DFT results

| formula | space group | case | theory | remark | surface energy [J/m2] |
|---|---|---|---|---|---|
| τ-Co20Al3B6 | - | (110) surface plane | r²SCAN | - | 2.5 |
| PrCuIn | P-62m | (10-10) surface, ending in Pr over Cu | r²SCAN | - | 1.2 |
| Rb5GeP3 | Pnma | (100) surface, ending in Rb over Rb and P | r2SCAN+rVV10 | - | 0.3 |
| SrZnOSe | P63mc | (10-10) surface | r2SCAN+rVV10 | - | 0.7 |
| cadmium polonide | F-43m, No. 216 | (211) surface plane | r2SCAN+rVV10 | - | 0.4 |
| BiCuP2Se6 | P-31c | (0001) surface | r2SCAN+rVV10 | - | 0.1 |
| erbium ruthenium silicide ErRuSi | Pnma, No. 62 | (100) surface plane, Er termination above Ru | r²SCAN | - | 1.9 |
| Cd4TeS3 | I-42m, No. 121 | (001) surface plane | r2SCAN+rVV10 | - | 0.6 |
| niobium rhodium indium antimonide Nb2Rh2InSb | I-42d, No. 122 | (110) surface plane, 6.5 Å film | PBEsol | - | 2.1 |
| zirconium manganese germanide ZrMnGe | Pnma, No. 62 | (013) surface plane | r²SCAN | - | 1.9 |
| RbNiCl3 | P63/mmc | (10-10) surface, ending in Rb over Cl | r2SCAN+U | - | 0.1 |
| double perovskite BYNO | - | (210) surface plane | r²SCAN | - | 1.3 |
| Mo-Tc compound Mo2Tc | P4_2/mmc, No. 131 | (113) surface plane | r2SCAN+rVV10 | - | 3.5 |
| nickel palladium silicide NiPdSi2 | P2_1/m, No. 11 | (10-1) surface plane, NiPd termination above Si | r²SCAN | - | 1.6 |
| Ba-Sr-Au compound Ba4SrAu5 | P4/mmm, No. 123 | (110) surface plane, 5.5 Å film | PBEsol | - | 0.5 |
| U-Fe-Al compound UFe2Al10 | Cmcm, No. 63 | (110) surface plane | r²SCAN | - | 1.6 |
| Sr-Ca-Ag compound Sr2CaAg3 | P-3m1, No. 164 | (10-10) surface plane, 4.6 Å film | HSE06 | doubtful: it includes the strain energy of another functional's geometry | 0.5 |
| Tl4SiCS6 | P-1, No. 2 | (010) surface plane | r2SCAN+rVV10 | perhaps lowered by a distortion | 0.3 |
| yttrium zirconium nitride Y5ZrN6 | C2/m, No. 12 | (10-1) surface plane, N termination above Y5ZrN4 | r²SCAN | - | 1.2 |
| TiNiSi-type TiPtGe | - | (101) surface plane | r²SCAN | - | 1.8 |
| scheelite-type strontium tungstate | - | (101) surface plane | r²SCAN | - | 0.7 |
| Au6Ag5Cu | Immm | (001) surface, 12.1 Å film | LDA | doubtful: it includes the strain energy of another functional's geometry | 1.5 |
| In6N3PAs2 | P31m, No. 157 | (10-10) surface plane, 5.8 Å film | N12 | doubtful: it includes the strain energy of another functional's geometry | 0.4 |
| Mo3Ge2Si4 | I4/mmm, No. 139 | (001) surface plane, 11.9 Å film | r²SCAN | - | 2.5 |